r2SCAN+rVV10 run on Li8Zn4GaGe2VS16 [I-4] finished: unit cell volume = 1267 Å³, number of atoms in the cell = 64
r2SCAN+SOC run on intermetallic HfPd2Ag [P4/mmm] finished: unit cell volume (Z = 1) = 67.38 Å³
r²SCAN run on copper platinum oxide (CuPtO2) [Pmna] finished: volume of the unit cell = 94.24 Å³, number of atoms in the cell = 8, volume per atom = 11.78 Å³
r²SCAN run on CsPbCO3F [P-6m2] finished: conventional cell volume = 126.6 Å³, number of atoms in the cell = 7
GGA-PBEsol run on ordered Cd0.75Hg0.25S0.75Te0.25 [Pc] finished: cell volume V (16 atoms) = 431.2 Å³, volume per atom = 26.95 Å³
HSE run on BeZn3TeS3 [R3m] finished: unit cell volume (hexagonal axes) = 490.8 Å³, number of formula units Z = 3
r²SCAN run on strontium zinc telluride (SrZnTe2) [Pmn21] finished: volume of the unit cell (Z = 20) = 2648 Å³
PET-OMAD-S (machine-learned potential) run on Ta3Nb3Ge2 [R32] finished: unit cell volume (hexagonal axes) = 400.6 Å³, number of formula units Z = 3
MACE-MPA-0 (machine-learned potential) run on Al3Au2IrZrHf2 [Amm2] finished: unit cell volume = 326.1 Å³, number of formula units Z = 2, volume per atom = 18.12 Å³
GGA-PBEsol run on intermetallic Hf5Ga4 [P63/mcm] finished: unit-cell volume (Z = 2) = 328.9 Å³, volume per atom = 18.27 Å³
r²SCAN run on CuGePSe [R3m] finished: volume of the conventional unit cell (hexagonal axes, Z = 3) = 244.9 Å³, volume per atom = 20.41 Å³
rSCAN run on vanadium nickel silicide (VNiSi) [F-43m] finished: unit cell volume (12 atoms) = 161.8 Å³, volume per atom = 13.49 Å³